First-principles data

Crystal & Space group & Case & experiment & Theory & Result \\
\hline
FeIn$_2$La$_8$ & C2/m, #12 & - & - & DFT-r2SCAN & energy above hull 62 meV/atom; cohesive energy 3.94 eV/atom; states at Fermi level 0.88 per eV per atom; unenhanced Sommerfeld coefficient 22.9 mJ/(mol K²); density 6.68 g/cm³ \\
Bi$_2$GaIn$_6$ & C2/m, #12 & - & - & r²SCAN+rVV10 & energy above hull 67 meV/atom; cohesive energy 2.62 eV/atom; states at Fermi level 0.44 per eV per atom; unenhanced Sommerfeld coefficient 9.27 mJ/(mol K²); density 8.01 g/cm³; formation energy with spin-orbit coupling 0.049 eV/atom \\
C$_6$Hf$_5$Ta & C2/m, #12 & - & - & PBEsol+DMFT at 600 K with a fixed double counting & magnetic ions' share of the states at the poorer edge of the gap by DMFT, taken as 0 if there is no gap or a wide band sets it 0.00 %; electronic heat capacity coefficient by DMFT 4.99 mJ/(mol K²) \\
CdP$_{15}$ & P$\bar{1}$, #2 & - & - & r²SCAN+rVV10 & energy above hull 58 meV/atom; cohesive energy 3.39 eV/atom; states at Fermi level 0.28 per eV per atom; unenhanced Sommerfeld coefficient 10.4 mJ/(mol K²); density 2.98 g/cm³ \\
AgNbZr$_2$ & P4/mmm, #123 & - & - & PBEsol+DMFT & electronic heat capacity coefficient γ 11.432 mJ/(mol K²) \\
Au$_4$Mg$_3$ & I4/mmm, #139 & - & - & DFT-r2SCAN & energy above hull 8 meV/atom; cohesive energy 3.24 eV/atom; states at Fermi level 0.27 per eV per atom; unenhanced Sommerfeld coefficient 4.41 mJ/(mol K²); density 11.67 g/cm³; formation energy with spin-orbit coupling -0.549 eV/atom \\
HfNi$_9$Sn$_2$ & P4/mmm, #123 & - & - & DFT-r2SCAN & energy above hull 5 meV/atom; cohesive energy 4.81 eV/atom; states at Fermi level 0.34 per eV per atom; unenhanced Sommerfeld coefficient 9.6 mJ/(mol K²); density 10.41 g/cm³; formation energy with spin-orbit coupling -0.252 eV/atom \\
BiIrS2 & P3m1 & - & - & r²SCAN+rVV10 & energy above hull 81 meV/atom; cohesive energy 4.44 eV/atom; states at Fermi level 0.16 per eV per atom; unenhanced Sommerfeld coefficient 1.48 mJ/(mol K²); density 9.05 g/cm³; formation energy with spin-orbit coupling -0.367 eV/atom \\
GaIr$_2$O$_6$ & P321, #150 & - & - & DFT-r2SCAN & energy above hull 72 meV/atom; cohesive energy 4.94 eV/atom; states at Fermi level 0.47 per eV per atom; unenhanced Sommerfeld coefficient 9.90 mJ/(mol K²); density 9.95 g/cm³; formation energy with spin-orbit coupling -1.172 eV/atom \\
BCoV & Cmcm, #63 & - & - & DFT-r2SCAN & energy above hull 75 meV/atom; cohesive energy 5.73 eV/atom; states at Fermi level 0.62 per eV per atom; unenhanced Sommerfeld coefficient 4.41 mJ/(mol K²); density 6.91 g/cm³ \\
FeN$_4$SrZr$_2$ & Cmcm, #63 & - & - & DFT-r2SCAN & energy above hull 0.0 meV/atom; cohesive energy 6.00 eV/atom; states at Fermi level 0.27 per eV per atom; unenhanced Sommerfeld coefficient 5.12 mJ/(mol K²); density 6.07 g/cm³ \\
BFe$_5$Ge$_2$ & I4/mcm, #140 & - & - & PBEsol+DMFT & electronic heat capacity coefficient γ 75.184 mJ/(mol K²) \\
AsGeTa & P4/nmm, #129 & - & - & DFT-r2SCAN & energy above hull 33 meV/atom; cohesive energy 5.29 eV/atom; states at Fermi level 0.26 per eV per atom; unenhanced Sommerfeld coefficient 1.83 mJ/(mol K²); density 10.74 g/cm³; formation energy with spin-orbit coupling -0.388 eV/atom \\
Cl$_3$Gd$_3$O$_6$W & P6$_3$/m, #176 & - & - & DFT-r2SCAN & vibrational entropy (50 K) 29 J/(mol K); vibrational entropy (100 K) 98 J/(mol K); vibrational entropy (200 K) 225 J/(mol K); vibrational entropy (298 K) 322 J/(mol K); vibrational entropy (600 K) 525 J/(mol K); vibrational entropy (1000 K) 684 J/(mol K) \\
AlIn3P4 & Cm & - & - & PET-OMAD-S (machine-learned potential) & mean linear thermal expansion coefficient at 300 K 3.829 10⁻⁶/K; mean Grüneisen parameter at 300 K 0.515; heat capacity at constant pressure at 300 K 178.00 J/(mol K); entropy at 298.15 K 240.56 J/(mol K) \\
sodium hexachlorotitanate(III) (Na3TiCl6) & P2$_1$/c, #14 & - & - & r²SCAN+U & vibrational entropy (50 K) 48 J/(mol K); vibrational entropy (100 K) 136 J/(mol K); vibrational entropy (200 K) 273 J/(mol K); vibrational entropy (298 K) 365 J/(mol K); vibrational entropy (600 K) 534 J/(mol K); vibrational entropy (1000 K) 660 J/(mol K) \\
AsGeHf$_2$ & R$\bar{3}$m, #166 & - & - & DFT-r2SCAN & energy above hull 26 meV/atom; cohesive energy 5.77 eV/atom; states at Fermi level 0.38 per eV per atom; unenhanced Sommerfeld coefficient 3.56 mJ/(mol K²); density 10.58 g/cm³; formation energy with spin-orbit coupling -0.901 eV/atom \\
WMoPt2 & I4/mmm & on the lattice of WMoRh2 & - & PBEsol+DMFT & electronic heat capacity coefficient γ 8.640 mJ/(mol K²) \\
La$_4$O$_{12}$Zr$_3$ & P$\bar{1}$, #2 & - & - & DFT-r2SCAN & vibrational entropy (50 K) 27 J/(mol K); vibrational entropy (100 K) 103 J/(mol K); vibrational entropy (200 K) 272 J/(mol K); vibrational entropy (298 K) 412 J/(mol K); vibrational entropy (600 K) 707 J/(mol K); vibrational entropy (1000 K) 940 J/(mol K) \\
Ag$_3$LaZn$_2$ & P6/mmm, #191 & - & - & DFT-r2SCAN & energy above hull 33 meV/atom; cohesive energy 2.81 eV/atom; states at Fermi level 0.52 per eV per atom; unenhanced Sommerfeld coefficient 7.32 mJ/(mol K²); density 8.23 g/cm³ \\
HfSe$_6$TaV & R3, #146 & - & - & PBEsol+DMFT & electronic heat capacity coefficient γ 66.051 mJ/(mol K²) \\
Ni2MnSi & I-4m2 & - & - & DFT-r2SCAN & energy above hull 132 meV/atom; cohesive energy 4.68 eV/atom; states at Fermi level 0.44 per eV per atom; unenhanced Sommerfeld coefficient 4.20 mJ/(mol K²); density 7.35 g/cm³ \\
BS$_2$Tl & R$\bar{3}$m, #166 & - & - & DFT-r2SCAN & isochoric heat capacity (50 K) 30.0 J/(mol K); isochoric heat capacity (100 K) 46.4 J/(mol K); isochoric heat capacity (200 K) 68.4 J/(mol K); isochoric heat capacity (298 K) 80.4 J/(mol K); isochoric heat capacity (600 K) 93.6 J/(mol K); isochoric heat capacity (1000 K) 97.2 J/(mol K) \\
Hg$_2$P$_4$SiSn & I$\bar{4}$, #82 & - & - & DFT-r2SCAN & vibrational entropy (50 K) 48.8 J/(mol K); vibrational entropy (100 K) 104.0 J/(mol K); vibrational entropy (200 K) 193.6 J/(mol K); vibrational entropy (298 K) 260.8 J/(mol K); vibrational entropy (600 K) 391.2 J/(mol K); vibrational entropy (1000 K) 491.2 J/(mol K) \\
C$_4$H$_6$ClN$_3$Zn & P2$_1$/c, #14 & - & - & r²SCAN+rVV10 & vibrational entropy (50 K) 22 J/(mol K); vibrational entropy (100 K) 63 J/(mol K); vibrational entropy (200 K) 136 J/(mol K); vibrational entropy (298 K) 194 J/(mol K); vibrational entropy (600 K) 333 J/(mol K); vibrational entropy (1000 K) 471 J/(mol K) \\
FeNb$_2$Ta$_2$ & I4/mmm, #139 & - & - & PBEsol+DMFT & electronic heat capacity coefficient γ 15.155 mJ/(mol K²) \\
AgLaSe$_3$Sn & P2$_1$/m, #11 & - & - & r²SCAN+rVV10 & isochoric heat capacity (50 K) 76.8 J/(mol K); isochoric heat capacity (100 K) 122.4 J/(mol K); isochoric heat capacity (200 K) 141.6 J/(mol K); isochoric heat capacity (298 K) 145.8 J/(mol K); isochoric heat capacity (600 K) 148.8 J/(mol K); isochoric heat capacity (1000 K) 149.4 J/(mol K) \\
FePdRh & I4mm, #107 & - & - & DFT-r2SCAN & energy above hull 79 meV/atom; cohesive energy 4.84 eV/atom; states at Fermi level 0.57 per eV per atom; unenhanced Sommerfeld coefficient 4.02 mJ/(mol K²); density 10.5 g/cm³ \\
Ba$_3$In$_2$P$_4$ & Pnnm, #58 & - & - & r²SCAN+rVV10 & vibrational entropy (50 K) 47.7 J/(mol K); vibrational entropy (100 K) 127.8 J/(mol K); vibrational entropy (200 K) 251.1 J/(mol K); vibrational entropy (298 K) 333.0 J/(mol K); vibrational entropy (600 K) 485.1 J/(mol K); vibrational entropy (1000 K) 598.5 J/(mol K) \\
CCoDy & P4$_2$/mmc, #131 & - & - & DFT-r2SCAN & energy above hull 0.0 meV/atom; states at Fermi level 0.24 per eV per atom; unenhanced Sommerfeld coefficient 1.68 mJ/(mol K²); density 8.53 g/cm³; net moment without 4f moments 0.00 μB per formula unit \\
spinel CdCr2S4 & Fd-3m & - & heat capacity 38.07 cal/(mol K) (spinel, 298.15 K, Cp) & DFT-r2SCAN & isochoric heat capacity (50 K) 28.7 J/(mol K); isochoric heat capacity (100 K) 77.7 J/(mol K); isochoric heat capacity (200 K) 135.1 J/(mol K); isochoric heat capacity (298 K) 154.7 J/(mol K); isochoric heat capacity (600 K) 169.4 J/(mol K); isochoric heat capacity (1000 K) 172.9 J/(mol K) \\
BiAl2Se4 & P4/nnc & - & - & r²SCAN+rVV10, harmonic, at constant volume & harmonic heat capacity at 298 K by r2SCAN 160.3 J/(mol K) \\